Calculated properties

formula, space group, theory, remark, formation enthalpy [eV/atom], lab value
Pb2GeSiP4, I-4, r2SCAN, -, 0.00, -
Fe2(SeO3)3 (iron(III) selenite), "P63/m, hexagonal", vdW-DF3-opt2, -, -1.01, "Fe2(SeO3)3 (phase not stated): formation enthalpy -1706.2 kJ/mol, or -1.2631 eV/atom (298 K)"
TiV5Al2C4, P3m1, HSE06, doubtful: it includes the strain energy of another functional's geometry, -0.71, -
V2ReS6, "Cm, monoclinic", r²SCAN+D3(BJ), -, -1.03, -
LaNi2Ge2, I4/mmm, rVV10, -, -0.63, -
LaPtGe3, P2/m, r2SCAN, -, -0.75, -
CdGaSbTe, R3m, r2SCAN, -, -0.36, -
VW2, C2/m, LDA, doubtful: it includes the strain energy of another functional's geometry, -0.09, -